Calculated properties

## Ba-Co-Zn-Ga compound BaCoZn$_{2}$Ga [No. 123]
r²SCAN results
unit cell volume: 104.9 Å³
number of atoms in the cell: 5

## ordered Ta$_{0.5}$Nb$_{0.5}$Si [No. 225]
GGA-PBE results
unit cell volume (16 atoms): 250.8 Å³

## Ba$_{2}$Mn$_{2}$CuGaP$_{4}$ [No. 115]
r²SCAN results
unit cell volume: 208.6 Å³
number of formula units Z: 1

## LiGaF$_{4}$ (lithium gallium fluoride) [No. 20]
GGA-PBE results
unit cell volume (Z = 4): 534.2 Å³

## TaSi$_{5}$C$_{3}$Ge$_{3}$ [No. 8]
r²SCAN results
unit cell volume (24 atoms): 362.5 Å³

## Sc$_{4}$GaC$_{2}$Pb [No. 187]
GGA-PBEsol results
unit cell volume (Z = 1): 140.3 Å³

## Nb$_{2}$RhSi$_{2}$ (niobium rhodium silicide) [No. 127]
r²SCAN results
unit cell volume: 149.1 Å³
number of atoms in the cell: 10
volume per atom: 14.91 Å³

## In<sub>2</sub>NiRh [Fm-3m]
WC results
unit cell volume (Z = 4): 252.8 Å³
volume per atom: 15.80 Å³

## Cu$_{2}$ZnSiTeSe$_{3}$ [No. 8]
r2SCAN+rVV10 results
unit cell volume (Z = 2): 353.8 Å³

## Y2O2(CO3) [Cmcm]
HSE results
unit cell volume (32 atoms): 386.9 Å³

## Mg$_{2}$HgZn$_{3}$S$_{6}$ (magnesium mercury zinc sulfide) [No. 156]
HSEsol results
unit cell volume (Z = 1): 254.3 Å³

## B11 TiAg [No. 129]
HSE results
unit cell volume: 69.16 Å³
number of atoms in the cell: 4